mercury titanium vanadium sulfide Hg2TiV2S6 (C2/m, #12)
functional: r2SCAN+rVV10
enthalpy of formation: -0.95 eV atom⁻¹

Sr3SnGe2F18 (Immm)
functional: SevenNet-0 (machine-learned potential)
enthalpy of formation: -3.03 eV atom⁻¹

Ti-Pt-Zn compound Ti4PtZn (P4/mmm, #123)
functional: r2SCAN+SOC
enthalpy of formation: -0.47 eV atom⁻¹

Tl3IBr2 (P-3m1, #164)
functional: r2SCAN+rVV10
enthalpy of formation: -0.85 eV atom⁻¹

V-Ir-In compound V2Ir3In (P4/mmm, #123)
functional: DFT-LDA
remark: doubtful: it includes the strain energy of another functional's geometry
enthalpy of formation: -0.36 eV atom⁻¹

MgCu2GeSe4 (I-4, #82)
functional: SOGGA
remark: doubtful: it includes the strain energy of another functional's geometry
enthalpy of formation: -0.41 eV atom⁻¹

Sc6MnNi (Amm2), no spin
functional: r²SCAN
enthalpy of formation: -0.02 eV atom⁻¹

gold aluminum phosphide Au6AlP3 (P-1, #2)
functional: r2SCAN+rVV10
enthalpy of formation: -0.12 eV atom⁻¹

sodium copper sulfide NaCuS (P63/mmc, #194)
functional: r²SCAN
enthalpy of formation: -0.80 eV atom⁻¹

platinum copper germanide Pt2CuGe (Cmcm, #63)
functional: r²SCAN
enthalpy of formation: -0.35 eV atom⁻¹

Y3Zr3SbAs5 (Cm, #8)
functional: r²SCAN
enthalpy of formation: -1.46 eV atom⁻¹

NaBrF6 (R-3m)
functional: DFT-LDA
enthalpy of formation: -1.65 eV atom⁻¹

K3GaSiO5 (Pna21, #33)
functional: r²SCAN
enthalpy of formation: -2.32 eV atom⁻¹

C14 Laves phase TiFe2
functional: r²SCAN
enthalpy of formation: -0.21 eV atom⁻¹
experimental value: formation enthalpy -87.4 kJ/mol, or -0.302 eV/atom (hexagonal, 298 K)

niobium aluminum carbide Nb3AlC2 (P63/mmc, #194)
functional: r²SCAN
enthalpy of formation: -0.64 eV atom⁻¹

Ca5Ni3 (I4/mcm)
functional: r²SCAN
enthalpy of formation: 0.00 eV atom⁻¹